According to r2SCAN+U+rVV10, orthorhombic TiOCl (Pmmn) has a net spin moment of 0.00 Bohr magnetons per atom.